- KPbPu2Cl8 in P2/m: r2SCAN+U energy above the ground-state hull 98 meV/atom, total DOS at the Fermi energy 0.42 per eV per atom, bare electronic specific heat coefficient γ 11.9 mJ/(mol K²), ρ_calc 4.31 g cm⁻³, Fermi-level DOS including spin-orbit effects 0.50 per eV per atom
- Ba3Pd2In3 in Cmcm: r2SCAN energy above the ground-state hull 34 meV/atom, atomization energy per atom 3.31 eV/atom, total DOS at the Fermi energy 0.68 per eV per atom, bare electronic specific heat coefficient γ 12.80 mJ/(mol K²), ρ_calc 6.42 g cm⁻³
- Pd2AlBi in P4/mmm: r2SCAN energy above the ground-state hull 123 meV/atom, atomization energy per atom 4.02 eV/atom, total DOS at the Fermi energy 0.37 per eV per atom, bare electronic specific heat coefficient γ 3.44 mJ/(mol K²), ρ_calc 10.39 g cm⁻³, heat of formation with spin-orbit effects included -0.469 eV/atom
- Rb2BrCl4 in P21/m: r2SCAN+rVV10 energy above the ground-state hull 73 meV/atom, atomization energy per atom 2.55 eV/atom, total DOS at the Fermi energy 0.07 per eV per atom, bare electronic specific heat coefficient γ 1.12 mJ/(mol K²), ρ_calc 3.03 g cm⁻³
- Ta2CuP in P21/m: r2SCAN energy above the ground-state hull 80 meV/atom, atomization energy per atom 6.33 eV/atom, total DOS at the Fermi energy 0.26 per eV per atom, bare electronic specific heat coefficient γ 2.48 mJ/(mol K²), ρ_calc 13.08 g cm⁻³, heat of formation with spin-orbit effects included -0.538 eV/atom
- TiCuZn in P-6m2: r2SCAN energy above the ground-state hull 53 meV/atom, atomization energy per atom 3.51 eV/atom, total DOS at the Fermi energy 0.59 per eV per atom, bare electronic specific heat coefficient γ 4.20 mJ/(mol K²), ρ_calc 7.10 g cm⁻³
- BaPd6Sb4 in P-6m2: r2SCAN energy above the ground-state hull 73 meV/atom, atomization energy per atom 3.92 eV/atom, total DOS at the Fermi energy 0.42 per eV per atom, bare electronic specific heat coefficient γ 11.0 mJ/(mol K²), ρ_calc 9.37 g cm⁻³, heat of formation with spin-orbit effects included -0.566 eV/atom
- Sc2ZrCoCu2Al3 in Amm2: r2SCAN energy above the ground-state hull 31 meV/atom, atomization energy per atom 4.59 eV/atom, total DOS at the Fermi energy 0.75 per eV per atom, bare electronic specific heat coefficient γ 15.93 mJ/(mol K²), ρ_calc 5.07 g cm⁻³
- ZrNiRhIr in Pmmm: r2SCAN energy above the ground-state hull 16 meV/atom, atomization energy per atom 6.38 eV/atom, total DOS at the Fermi energy 0.80 per eV per atom, bare electronic specific heat coefficient γ 7.56 mJ/(mol K²), ρ_calc 12.65 g cm⁻³, heat of formation with spin-orbit effects included -0.648 eV/atom
- VNi14Rh in Amm2: r2SCAN energy above the ground-state hull 55 meV/atom, atomization energy per atom 4.72 eV/atom, total DOS at the Fermi energy 1.15 per eV per atom, bare electronic specific heat coefficient γ 43.5 mJ/(mol K²), ρ_calc 9.27 g cm⁻³
- LaMg11Al in C2/m: r2SCAN energy above the ground-state hull 12 meV/atom, atomization energy per atom 2.11 eV/atom, total DOS at the Fermi energy 0.37 per eV per atom, bare electronic specific heat coefficient γ 11.4 mJ/(mol K²), ρ_calc 2.36 g cm⁻³
- HfCo6Zn6 in Immm: r2SCAN energy above the ground-state hull 26 meV/atom, atomization energy per atom 3.45 eV/atom, total DOS at the Fermi energy 0.42 per eV per atom, bare electronic specific heat coefficient γ 12.9 mJ/(mol K²), ρ_calc 9.06 g cm⁻³, heat of formation with spin-orbit effects included -0.097 eV/atom
- NiPdB in Fdd2: r2SCAN energy above the ground-state hull 67 meV/atom, atomization energy per atom 5.20 eV/atom, total DOS at the Fermi energy 0.39 per eV per atom, bare electronic specific heat coefficient γ 2.76 mJ/(mol K²), ρ_calc 9.02 g cm⁻³
- Zn2FeIrO6 in P21/c: r2SCAN+U energy above the ground-state hull 89 meV/atom, total DOS at the Fermi energy 0.11 per eV per atom, bare electronic specific heat coefficient γ 2.6 mJ/(mol K²), ρ_calc 7.79 g cm⁻³, heat of formation with spin-orbit effects included -1.366 eV/atom
- Ti2NbFe5B2 in P4/mbm: r2SCAN energy above the ground-state hull 202 meV/atom, atomization energy per atom 5.38 eV/atom, total DOS at the Fermi energy 0.42 per eV per atom, bare electronic specific heat coefficient γ 9.8 mJ/(mol K²), ρ_calc 7.45 g cm⁻³
- Ba3AgAu in Pnma: r2SCAN energy above the ground-state hull 32 meV/atom, atomization energy per atom 2.89 eV/atom, total DOS at the Fermi energy 0.76 per eV per atom, bare electronic specific heat coefficient γ 8.95 mJ/(mol K²), ρ_calc 5.85 g cm⁻³, heat of formation with spin-orbit effects included -0.410 eV/atom
- Y4SbSe3 in Cmmm: r2SCAN+rVV10 energy above the ground-state hull 8 meV/atom, atomization energy per atom 5.41 eV/atom, total DOS at the Fermi energy 0.42 per eV per atom, bare electronic specific heat coefficient γ 8.00 mJ/(mol K²), ρ_calc 5.91 g cm⁻³, heat of formation with spin-orbit effects included -1.880 eV/atom
- Mg2Pd3Ga2 in C2/m: r2SCAN energy above the ground-state hull 21 meV/atom, atomization energy per atom 3.70 eV/atom, total DOS at the Fermi energy 0.27 per eV per atom, bare electronic specific heat coefficient γ 4.41 mJ/(mol K²), ρ_calc 7.34 g cm⁻³
- BaPd6Sn4 in P-6m2: r2SCAN energy above the ground-state hull 27 meV/atom, atomization energy per atom 4.21 eV/atom, total DOS at the Fermi energy 0.43 per eV per atom, bare electronic specific heat coefficient γ 11.1 mJ/(mol K²), ρ_calc 9.37 g cm⁻³, heat of formation with spin-orbit effects included -0.598 eV/atom
- Sc4Ir3In in P4/mmm: r2SCAN energy above the ground-state hull 78 meV/atom, atomization energy per atom 5.89 eV/atom, total DOS at the Fermi energy 0.45 per eV per atom, bare electronic specific heat coefficient γ 8.40 mJ/(mol K²), ρ_calc 10.16 g cm⁻³, heat of formation with spin-orbit effects included -0.897 eV/atom
- EuV2O2F8 in P-1: r2SCAN+rVV10 energy above the ground-state hull 0.0 meV/atom, atomization energy per atom 5.24 eV/atom, total DOS at the Fermi energy 0.67 per eV per atom, bare electronic specific heat coefficient γ 20.5 mJ/(mol K²), ρ_calc 4.43 g cm⁻³
- BaSr2CaRh in P4/mmm: r2SCAN energy above the ground-state hull 61 meV/atom, atomization energy per atom 2.78 eV/atom, total DOS at the Fermi energy 0.55 per eV per atom, bare electronic specific heat coefficient γ 6.55 mJ/(mol K²), ρ_calc 3.64 g cm⁻³
- CrTeS4 in P2/m: r2SCAN+rVV10 energy above the ground-state hull 48 meV/atom, atomization energy per atom 3.49 eV/atom, total DOS at the Fermi energy 0.07 per eV per atom, bare electronic specific heat coefficient γ 1.08 mJ/(mol K²), ρ_calc 4.04 g cm⁻³, heat of formation with spin-orbit effects included -0.386 eV/atom
- Zr2NiGeSi in C2/m: r2SCAN energy above the ground-state hull 27 meV/atom, atomization energy per atom 5.81 eV/atom, total DOS at the Fermi energy 0.61 per eV per atom, bare electronic specific heat coefficient γ 7.20 mJ/(mol K²), ρ_calc 6.90 g cm⁻³